- AlCdSbS [Pmn2₁, no. 31], temperature: 300: DFT-PBEsol PBEsol phonon thermal conductivity in the c direction at 300 K from the Boltzmann transport equation 7.65 W/mK
- Zr2Ni4InAl [P-3m1]: DFT-r2SCAN atomic volume 15.2 Å³/atom